Computed values

evGW0@r²SCAN gives AlB2PAs2 [Imm2] (+2% uniaxial strain along [010]) a calculated band gap of 1.35 eV.
HSE06 hybrid DFT predicts that rhombohedral CsIr(PO₄)₂ [R-3, No. 148] has a calculated band gap of 1.04 eV.